Formula, Symmetry, Case, Method, Theoretical bandgap energy [eV]
bromoform (CHBr3), "P63, No. 173", -, HSE06+D3(BJ), 5.0
Ti6CoCu, I4/mmm, "(100) surface, 6.3 Å film", HSE06 hybrid DFT, 0.0
CuAl3As2Se2, "P-4m2, No. 115", -, HSE06 hybrid DFT, 2.0
MgLuNO, "P4/mmm, No. 123", -, HSE12s, 2.3